crystal  symmetry  system  theory  result
Ca2NI  P63/mmc  +3% biaxial strain in the (10-10) plane, other dimensions held  HSE06 hybrid DFT  calculated smallest direct gap 3.167 eV
Al4IrNiSc2  Amm2  -  r2SCAN meta-GGA  states at the Fermi level per eV per atom of its element (Sc 3d) 0.87; states at the Fermi level per eV per atom of its element (Ni 3d) 0.35; states at the Fermi level per eV per atom of its element (Ir 5d) 0.33; states at the Fermi level per eV per atom of its element (Al 3p) 0.36